Calculated properties

Task: estimate the HSE06 result for neutral N at an interstitial site in Hf₂Ga₂Al intermetallic (Fdd2) (30 atoms per supercell).
Answer: density of states within about 0.4 eV of the Fermi energy 0.311 states/eV per atom

Task: estimate the v2-sregTM result for Zr₄NiGa intermetallic (P4/mcc) (at 6 GPa).
Answer: density of states within about 0.4 eV of the Fermi energy 1.178 states/eV per atom

Q: What does r2SCAN+D3(BJ) give for Zn incorporated on the Ag sublattice in PtAg₃ intermetallic (Pm3̄m) (1 in every 24 substituted)?
A: The density of states within about 0.4 eV of the Fermi energy is 0.256 states/eV per atom.

Q: What does HSE06 give for Mo substituting for W (14-fold site) in Ta3W4Cr (P4/mmm) (1 in 16)?
A: The density of states within about 0.4 eV of the Fermi energy is 0.480 states/eV per atom.

Task: estimate the HSE12 result for HfZrAg₂ intermetallic (P4mm).
Answer: density of states within about 0.4 eV of the Fermi energy 0.407 states/eV per atom, Hill shear modulus 56.41 GPa, polycrystalline Young's modulus (Hill) 145.9 GPa, elastic stiffness c11 169.0 GPa, elastic stiffness c12 92.86 GPa and elastic stiffness c13 95.45 GPa

Task: estimate the r²SCAN result for AlZnV₂Ti₂C₂ (Imm2).
Answer: density of states within about 0.4 eV of the Fermi energy 0.481 states/eV per atom and mixing enthalpy with respect to P6̄m2 V₄ZnAlC₂ and P6̄m2 Ti₄ZnAlC₂ 0.610 meV atom⁻¹

Task: estimate the PBEsol result for a neutral missing B atom in ruthenium aluminum boride (Ru₄Al₃B₂) (P4/mmm) (36 atoms per supercell).
Answer: density of states within about 0.4 eV of the Fermi energy 0.418 states/eV per atom

Q: What does PBEsol give for ZnCoPd₆ intermetallic (P6̄m2) (1/1 superlattice)?
A: The density of states within about 0.4 eV of the Fermi energy is 1.165 states/eV per atom, the spin polarisation in the vicinity of the Fermi level is -37.83 %, the max. Γ phonon freq. (computed cell) is 245.2 cm⁻¹ and the maximum atom-resolved spin moment is 2.055 μB.

Q: What does v2-sregTM give for a neutral Cr vacancy (next to 4 Cr and 4 Fe) in Cr2FeAl (F-43m) (32-atom cell) (remark: doubtful)?
A: The density of states within about 0.4 eV of the Fermi energy is 0.754 states/eV per atom, the spin polarisation in the vicinity of the Fermi level is -75.40 %, the net μ_spin per cell is 13.97 μB and the maximum atom-resolved spin moment is 2.139 μB.

Q: What does mBEEF give for Se incorporated on the S sublattice (next to 2 Nb and 1 W) in a sheet of niobium tungsten tin sulfide (NbWSnS₆) (1 in every 30 substituted)?
A: The density of states within about 0.4 eV of the Fermi energy is 0.282 states/eV per atom.

Task: estimate the r²SCAN result for Pb incorporated on the Y sublattice in ThSi2-type yttrium disilicide (1 in every 10 substituted).
Answer: density of states within about 0.4 eV of the Fermi energy 0.402 states/eV per atom

Q: What does PBEsol give for Hf incorporated on the W sublattice in ZrNbW₄ intermetallic (F4̄3m) (1 in every 16 substituted)?
A: The density of states within about 0.4 eV of the Fermi energy is 0.514 states/eV per atom.

Q: What does HSE06 give for a neutral missing Ru atom (site 3 of 5) in Ru₅Rh intermetallic (C2/m) (36 atoms per supercell)?
A: The density of states within about 0.4 eV of the Fermi energy is 0.715 states/eV per atom.

Task: estimate the HSE06 result for La incorporated on the Ba sublattice (site 2 of 2) in barium gallium germanide (BaGaGe) (P6₃/mmc) (1 in every 12 substituted).
Answer: density of states within about 0.4 eV of the Fermi energy 0.342 states/eV per atom

Q: What does MGGAC give for Ti2FeIr (Fm-3m)?
A: The density of states within about 0.4 eV of the Fermi energy is 0.494 states/eV per atom, the spin polarisation in the vicinity of the Fermi level is 49.52 % and the maximum atom-resolved spin moment is 1.783 μB.

Q: What does r2SCAN+rVV10 give for neutral B at an interstitial site in lanthanum iron copper silicide (La₃Fe₂Cu₂Si₄) (Immm) (33 atoms per supercell)?
A: The density of states within about 0.4 eV of the Fermi energy is 0.582 states/eV per atom.